trigonal ordered InP0.5As0.5 in P3m1, Ge-on-P substitution (Ge_P) (site 2 of 3), 1 in 9 | GGA-PBEsol | computed gap between filled and empty levels 0.000 eV
cubic ordered Si0.875Ge0.125 in P-43m, neutral Si vacancy defect (Vac_Si) (next to 4 Si), 32-atom cell | rSCAN | computed gap between filled and empty levels 0.000 eV
monoclinic ordered Sn0.5Si0.5O2 in Pc, N-on-O substitution (N_O) (site 3 of 4), 12.5% N | GGA-PBEsol | computed gap between filled and empty levels 0.974 eV
Na3Bi in Fm-3m, neutral Na vacancy (next to 4 Bi and 4 Na), 32-atom cell | LDA | computed gap between filled and empty levels 0.000 eV
HfSnSSe3 in P3m1, Sb substituting for Se (site 1 of 3), 1 in 12 | LAK (remark: doubtful: the moment doesn't fit the electron count, so bands are partly filled on this k-mesh) | computed gap between filled and empty levels 0.000 eV
triclinic GeCSi10 in P1 | WC | computed gap between filled and empty levels 0.000 eV
monoclinic In5GaAlN7 in Cm, As-on-N substitution (As_N) (site 2 of 7), 1 in 21 | optB88-vdW | computed gap between filled and empty levels 0.000 eV